DFT results

Task: estimate the r²SCAN result for La3ZnIn [Cmcm].
Answer: modulus of the indium nuclear quadrupole coupling e²Qq/h 23.2 MHz and In NQR frequency ν_NQR (highest line) 3.85 MHz

Task: estimate the r²SCAN result for La2NiGe [P21/m].
Answer: modulus of the germanium nuclear quadrupole coupling e²Qq/h 7.63 MHz and Ge NQR frequency ν_NQR (highest line) 1.18 MHz

Task: estimate the r²SCAN result for YFeCo [Imma, No. 74].
Answer: modulus of the cobalt nuclear quadrupole coupling e²Qq/h 38.0 MHz and Co NQR frequency ν_NQR (highest line) 7.60 MHz

Task: estimate the r2SCAN+U result for MnCr2AsO8 [Cmmm, No. 65].
Answer: modulus of the chromium nuclear quadrupole coupling e²Qq/h 17.7 MHz, Cr NQR frequency ν_NQR (highest line) 9.68 MHz, principal component of the electric field gradient at the arsenic site 2.24 ×10²¹ V/m², (V_xx − V_yy)/V_zz at the As site 0.40, modulus of the arsenic nuclear quadrupole coupling e²Qq/h 16.8 MHz and As NQR frequency ν_NQR (highest line) 8.63 MHz

Task: estimate the r²SCAN result for Ba2VO4Cl [Pbcm, No. 57].
Answer: modulus of the chlorine nuclear quadrupole coupling e²Qq/h 3.55 MHz and Cl NQR frequency ν_NQR (highest line) 1.84 MHz

Q: What does r²SCAN give for ZrPtZn2 [Cmcm, No. 63]?
A: The modulus of the zinc nuclear quadrupole coupling e²Qq/h is 8.35 MHz and the Zn NQR frequency ν_NQR (highest line) is 2.31 MHz.

Task: estimate the r²SCAN result for CaHfZn17 [R3m, No. 160].
Answer: modulus of the hafnium nuclear quadrupole coupling e²Qq/h 6.45 MHz and Hf NQR frequency ν_NQR (highest line) 1.38 MHz

Task: estimate the r²SCAN result for LaAg5Ga2 [Immm, No. 71].
Answer: modulus of the gallium nuclear quadrupole coupling e²Qq/h 15.8 MHz and Ga NQR frequency ν_NQR (highest line) 8.85 MHz

Task: estimate the r2SCAN+U+rVV10 result for CuBe2Cl6 [C2/c].
Answer: modulus of the beryllium nuclear quadrupole coupling e²Qq/h 0.082 MHz and Be NQR frequency ν_NQR (highest line) 0.047 MHz

Q: What does r2SCAN+rVV10 give for SrAlSb [Pnma, No. 62]?
A: The modulus of the aluminum nuclear quadrupole coupling e²Qq/h is 9.51 MHz, the Al NQR frequency ν_NQR (highest line) is 2.58 MHz, the principal component of the electric field gradient at the antimony site is 23.8 ×10²¹ V/m², the (V_xx − V_yy)/V_zz at the Sb site is 0.35, the modulus of the antimony nuclear quadrupole coupling e²Qq/h is 312 MHz and the Sb NQR frequency ν_NQR (highest line) is 91.5 MHz.

Task: estimate the r²SCAN result for EuAsO2I [P21/m, No. 11].
Answer: modulus of the arsenic nuclear quadrupole coupling e²Qq/h 206 MHz, As NQR frequency ν_NQR (highest line) 118 MHz, principal component of the electric field gradient at the iodine site 10.8 ×10²¹ V/m², (V_xx − V_yy)/V_zz at the I site 0.26, modulus of the iodine nuclear quadrupole coupling e²Qq/h 180 MHz and I NQR frequency ν_NQR (highest line) 53.4 MHz